Computed values

Cu2ZnSiS4 (CZSiS) (Pmn21) by r²SCAN => dimensionless Fröhlich coupling strength for electrons 0.346, e⁻ polaron binding energy 14 meV, electron-polaron mass m_pol 0.28 m_0, Fröhlich α (holes) 0.695, hole-polaron binding energy E_b 29 meV, polaron-renormalized hole effective mass 1.1 m_0
pseudowollastonite (monocalcium silicate) (C2/c) by r²SCAN => dimensionless Fröhlich coupling strength for electrons 2.92, e⁻ polaron binding energy 174 meV, electron-polaron mass m_pol 0.89 m_0, averaged LO-phonon energy E_LO 57 meV
yttrium tin fluoride YSnF7 (P21/c) by r²SCAN => dimensionless Fröhlich coupling strength for electrons 4.58, e⁻ polaron binding energy 244 meV, electron-polaron mass m_pol 2.6 m_0, averaged LO-phonon energy E_LO 50 meV
alpha-GaO(OH) (Pnma) by r²SCAN => dimensionless Fröhlich coupling strength for electrons 1.38, e⁻ polaron binding energy 117 meV, electron-polaron mass m_pol 0.41 m_0, Fröhlich α (holes) 5.08, hole-polaron binding energy E_b 455 meV, polaron-renormalized hole effective mass 17 m_0
Ag2ZnSnS4 (AZTS) (I-4) by r²SCAN => dimensionless Fröhlich coupling strength for electrons 0.356, e⁻ polaron binding energy 12 meV, electron-polaron mass m_pol 0.17 m_0, Fröhlich α (holes) 0.690, hole-polaron binding energy E_b 24 meV, averaged LO-phonon energy E_LO 34 meV
MgZnGeO4 (P4122) by r²SCAN => dimensionless Fröhlich coupling strength for electrons 1.30, e⁻ polaron binding energy 105 meV, electron-polaron mass m_pol 0.40 m_0, Fröhlich α (holes) 3.25, hole-polaron binding energy E_b 271 meV, polaron-renormalized hole effective mass 4.2 m_0
BiTiSbO6 (P312) by r²SCAN => dimensionless Fröhlich coupling strength for electrons 3.15, e⁻ polaron binding energy 170 meV, electron-polaron mass m_pol 2.0 m_0, Fröhlich α (holes) 2.49, hole-polaron binding energy E_b 133 meV, polaron-renormalized hole effective mass 1.1 m_0
BaSb2S4 (P21/c) by r2SCAN+rVV10 and r2SCAN => dimensionless Fröhlich coupling strength for electrons 2.15, e⁻ polaron binding energy 54 meV, electron-polaron mass m_pol 1.3 m_0, averaged LO-phonon energy E_LO 24 meV
AgIO4 (I41/a) by r²SCAN => dimensionless Fröhlich coupling strength for electrons 1.41, e⁻ polaron binding energy 40 meV, electron-polaron mass m_pol 0.47 m_0, Fröhlich α (holes) 3.93, hole-polaron binding energy E_b 118 meV, polaron-renormalized hole effective mass 8.9 m_0
YPSe2S2 (P-1) by r2SCAN+rVV10 and r2SCAN => dimensionless Fröhlich coupling strength for electrons 2.04, e⁻ polaron binding energy 41 meV, electron-polaron mass m_pol 1.2 m_0, averaged LO-phonon energy E_LO 20 meV
NbSb3(PO4)6 (R3) by r²SCAN => dimensionless Fröhlich coupling strength for electrons 2.80, e⁻ polaron binding energy 197 meV, electron-polaron mass m_pol 1.3 m_0, averaged LO-phonon energy E_LO 68 meV
CaAs2O6 (P-31m) by r²SCAN => dimensionless Fröhlich coupling strength for electrons 1.89, e⁻ polaron binding energy 143 meV, electron-polaron mass m_pol 0.69 m_0, averaged LO-phonon energy E_LO 74 meV
KSb4F13 (I-4) by r²SCAN => dimensionless Fröhlich coupling strength for electrons 9.51, Fröhlich α (holes) 19.3, averaged LO-phonon energy E_LO 33 meV
cubic BaCl2 (Fm-3m) by r2SCAN+rVV10 and r2SCAN => dimensionless Fröhlich coupling strength for electrons 4.65, e⁻ polaron binding energy 130 meV, electron-polaron mass m_pol 3.1 m_0, Fröhlich α (holes) 6.32, averaged LO-phonon energy E_LO 26 meV
C8H16Ba2O14 (P-1) by r2SCAN+rVV10 and r2SCAN => dimensionless Fröhlich coupling strength for electrons 11.6, Fröhlich α (holes) 8.68, averaged LO-phonon energy E_LO 45 meV
calcium magnesium chromium nitride CaMg2CrN4 (Pmn21) by r²SCAN => dimensionless Fröhlich coupling strength for electrons 2.38, e⁻ polaron binding energy 186 meV, electron-polaron mass m_pol 4.8 m_0, Fröhlich α (holes) 2.33, hole-polaron binding energy E_b 182 meV, polaron-renormalized hole effective mass 5.2 m_0